Calculations on GaNbO4 in F-43m (+0.75% uniaxial strain along [110]) with PBEsol yield a lowest zone-centre optic mode frequency (negative when imaginary) of 25.83 1/cm, a mean high-frequency relative permittivity of 2.461 and an isotropically averaged refractive index n(λ → ∞) of 1.569. With r2SCAN, we obtain for CaCu2Ga2Mg in P-3m1, trigonal an unscreened intraband plasma energy of 5.85 eV, a smallest principal value of unscreened ħω_p of 2.94 eV, a lowest bulk plasmon energy of 12.99 eV, a plasmonic quality factor −ε1/ε2 at 633 nm of 0.52, a solar absorptance at zero transmittance of 34 % and a luminous transmittance of a 10 nm thick film of 31 %.